hybrid DFT (HSE06) gives Na₆BrCl₅ in C2/m a theoretical band gap of 6.17 eV.

vdW-DF2 predicts that PtCo₃Al₄ in P4/mmm has a volume of 13.3 Å³/atom.

sX-LDA gives a two-dimensional structure of AsP₅ in Cm (1L nanosheet) a theoretical band gap of 1.26 eV.

r²SCAN+rVV10 gives CsTl5Br6 in C2/m an electron effective mass of 0.47 m_e.

DFT (r2SCAN) gives NaNi₄S₂ in Cmmm a plasma frequency of 2.68 eV, a rms Fermi velocity of 3.00 ×10⁵ m/s, a resistivity times mean free path of 22.9 ×10⁻¹⁶ Ω m², a lowest plasma frequency of 0.72 eV, a highest plasma frequency of 3.32 eV and a resistivity times mean free path along best axis of 15.2 ×10⁻¹⁶ Ω m².

r²SCAN with HSE06 band edges gives a magnesium-on-yttrium substitution in Y₄GeO₈ in Pnma (8d site (0.1, 0.01, 0.53), growth conditions most favorable to the defect) a formation energy with Fermi level in mid gap of 0.56 eV.

hybrid DFT (HSE06) predicts that HfSnSe₂Te₂ in C2/m has a density of states within about 0.2 eV of the Fermi level of 0.315 states/eV per atom.

DFT (r2SCAN) predicts that LiCaGa₄ in P-6m2 has a unscreened plasma energy of free electrons of 4.69 eV, a least unscreened plasma energy over polarisations of 4.16 eV, a lowest plasmon of 13.61 eV, a sunlight absorbed by an opaque piece of 44 %, a daylight through a 10 nm film of 20 % and a width of hyperbolic range of 0.00 eV.

DFT (PBEsol) gives Al₅BNP₃As₂ in Pm a shear modulus (Hill average) of 49.20 GPa, a Young's modulus (Hill average) of 125.4 GPa, a Poisson's ratio (Hill average) of 0.275, a longitudinal speed of sound in a polycrystal of 7.073 km/s, a transverse speed of sound in a polycrystal of 3.943 km/s and an elastic Debye temperature of 502.5 K.

DFT (r2SCAN) predicts that the (110) Ba₄Sn₂O surface in P2₁/m (top layer Ba, then Ba and Sn) has a work function of 2.03 eV.

DFT (r2SCAN) predicts that MgCoP in Pnma has an electrons per atom (filled shells, Co 3d) of 8.1, a band centre from the Fermi level (filled shells, Co 3d) of -2.14 eV, an electrons per atom (filled shells, P 3p) of 4.3 and a band centre from the Fermi level (filled shells, P 3p) of -5.00 eV.

PBEsol with spin–orbit coupling gives Ir5Sn7 in I4mm a superconducting temperature at other mu star (0.10) of 1.7 K and a superconducting temperature at other mu star (0.16) of 0.57 K.

r²SCAN+rVV10 predicts that P6₃/mmc La(0001) covered by P-6m2 NbN(10-11) has a work of separation of 2.59 J/m², a shortest distance across of 2.81 Å and a contact potential of 0.594 eV.

DFT (r2SCAN) predicts that Mg₈Rh₂Cu in C2/m (remark: metallic, and in good metals electrons carry most of the heat) has a bulk over shear modulus of 2.68, a longitudinal sound speed of 4.84 km/s, a transverse sound speed of 2.42 km/s, a mean sound speed of 2.71 km/s, a Debye temperature of 309 K and a minimum lattice thermal conductivity of 0.79 W/(m K).

r²SCAN+rVV10 predicts that C₁₄H₂₀BN in P2₁/m has a distance to the next valence band of 0.10 eV.

DFT (r2SCAN) gives Rh2ZrAl in P4/mmm a field gradient Vzz (Rh) of -1.74 ×10²¹ V/m², a field gradient's asymmetry (Rh) of 0.00, a field gradient Vzz (Zr) of -3.64 ×10²¹ V/m², a field gradient's asymmetry (Zr) of 0.00, a quadrupole coupling size (Zr) of 15.5 MHz and a highest NQR line (Zr) of 4.65 MHz.

DFT (r2SCAN) gives K4CaUSi4O14 in P-4n2 (remark: has imaginary modes) a most imaginary phonon frequency of -70 cm-1, a highest phonon frequency of 1134 cm-1 and a highest longitudinal phonon frequency at gamma of 1134 cm-1.

r²SCAN+rVV10 gives Rb2AuI5 in I4mm an energy above hull of 25 meV/atom, a cohesive energy of 2.48 eV/atom, a density of 4.97 g/cm³ and a formation energy with spin-orbit coupling of -0.876 eV/atom.

In experiments on W on Ge, the Schottky barrier for electrons is 0.48 eV (300 K, n-type; average where reported values spread). r²SCAN with HSE06 band edges predicts that W on Ge(111) has an electron barrier of 0.576 eV and a hole barrier of 0.0768 eV.

DFT (r2SCAN) gives ScCo2Ge in Fm-3m a reflectance (450 nm) of 45 %, a reflectance (550 nm) of 48 %, a reflectance (633 nm) of 47 % and a reflectance (650 nm) of 45 %.

r²SCAN+U predicts that Ca₂FeO₃Cl in P4/nmm has an electron effective mass of 19.00 m_e.

DFT (r2SCAN) gives the (0001) RbSnP surface in P6₃mc (remark: may be polar) a surface energy of 0.40 J/m2.

DFT (r2SCAN) predicts that Ba₂LaRuO₆ in C2/m has a density of 6.47 g/cm³, an energy above competing phases of -32 meV/atom and a cohesive energy of 5.78 eV/atom.

rev-vdW-DF2 gives AgIrS₂ in P-3m1 a lowest optical phonon at the zone centre (negative if imaginary) of 14.91 cm⁻¹.